Crystal, Space group, Method, Remark, Result
intermetallic Sr3CaAu6Ag2, F222, DFT-PBEsol, -, cell volume V 1159 Å³; number of formula units Z 4
Ti5CO2N2, R-3m, DFT-r2SCAN, -, unit-cell volume (hexagonal axes) 292.5 Å³; number of formula units Z 3; volume per atom 9.750 Å³
intermetallic Pt2ZnAl, Fm-3m, DFT-r2SCAN, -, unit cell volume 228.2 Å³; number of atoms in the cell 16
Na2CrO4, I-42m, r2SCAN+rVV10, -, cell volume 238.4 Å³; number of atoms in the cell 14
TiGe2O6, C222, DFT-PBEsol, -, conventional cell volume (Z = 2) 318.5 Å³
Sr2SiS4, Pnma, r2SCAN+rVV10, -, unit cell volume (28 atoms) 667.8 Å³
LiSr2AgH6, Fm-3m, r2SCAN+rVV10, -, cell volume (40 atoms) 468.4 Å³
sodium potassium chloride (NaKCl2), R-3m, PET-OMat-S (machine-learned potential), -, cell volume V (hexagonal axes) 330.6 Å³; number of formula units Z 3
Ag5SbS4, Cmc21, r2SCAN+D4, -, unit cell volume (40 atoms) 827.6 Å³
tungsten molybdenum aluminum nitride (WMo2AlN4), P3m1, PET-OMAD-S (machine-learned potential), -, cell volume V (8 atoms) 90.42 Å³
Hg3Te2Br2, R32, optB86b-vdW, -, "volume of the conventional unit cell (hexagonal axes, Z = 3) 690.7 Å³"
vanadium tin telluride (VSnTe4), P3m1, PBE+D3(BJ), -, unit-cell volume 166.0 Å³; number of formula units Z 1
ScCoGaAl4, P4/mmm, DFT-r2SCAN, -, volume of the conventional unit cell 110.6 Å³; number of atoms in the cell 7; volume per atom 15.80 Å³
VWMo2S6Se2, P1, GFN1-xTB (tight binding), doubtful: it relaxed to a cell whose proportions differ from the given one's by over 8%, cell volume 200.8 Å³; number of formula units Z 1
ordered Ga0.375Al0.625, Cmmm, SCAN, -, cell volume V (16 atoms) 265.9 Å³
Cu2ZnSiTe3S, Cm, r2SCAN+rVV10, -, cell volume V 381.1 Å³; number of formula units Z 2